Calculated properties

## Rb₃VO₄ (rubidium orthovanadate) (P4̄3m)
LDA+U results
unit cell volume: 167.5 Å³
number of formula units Z: 1

## Pt₂NiCd (C2/m)
DFT (LDA) results
cell volume (Z = 2): 115.6 Å³
volume per atom: 14.45 Å³

## Y3Si5 (Fdd2)
DFT-r2SCAN results
cell volume V (Z = 8): 1291 Å³

## Y3Ir2 (R-3)
DFT-r2SCAN results
conventional cell volume (hexagonal axes, Z = 9): 1054 Å³

## Ni₂Co₃In₃ (P6̄2m)
DFT-r2SCAN results
unit cell volume: 121.7 Å³
number of formula units Z: 1

## NaCuTe (P63/mmc)
DFT-r2SCAN results
volume of the conventional unit cell (6 atoms): 143.3 Å³

## BiAs (R32)
r2SCAN+D4 results
unit cell volume (hexagonal axes, Z = 84): 5171 Å³

## Cs₆CoZnCl₁₀ (I4̄2m)
DFT-PBEsol results
volume of the conventional unit cell (Z = 2): 1190 Å³

## Hf₂NiIr (Fm3̄m)
PET-OMat-S (machine-learned potential) results
unit-cell volume: 270.2 Å³
number of atoms in the cell: 16

## Pb₄CoCuAg₂N₂ (I4/mmm)
r2SCAN+rVV10 results
conventional cell volume: 394.9 Å³
number of formula units Z: 2
volume per atom: 19.74 Å³

## Heusler Co₂VGa
PET-OMATPES (a learned potential that was trained on r2SCAN), at its own relaxed structure and not DFT's results
conventional cell volume: 187.4 Å³
number of formula units Z: 4

## In3GaAl2P6 (Pmm2)
PET-OMAD-S (machine-learned potential) results
cell volume V: 272.8 Å³
number of formula units Z: 1
volume per atom: 22.73 Å³

## 2H-strontium nickelate
DFT-r2SCAN results
unit cell volume (Z = 2): 118.6 Å³

## TaNbCo₃Ni (R3m)
DFT-r2SCAN results
cell volume V (hexagonal axes, Z = 3): 223.7 Å³
volume per atom: 12.43 Å³

## InC₄O₂F₂ (P1̄)
DFT-PBEsol results
cell volume: 237.4 Å³
number of formula units Z: 2

## La2Zr2O7 (Cmc21)
DFT-HSE06 results
conventional cell volume (Z = 4): 650.8 Å³
volume per atom: 14.79 Å³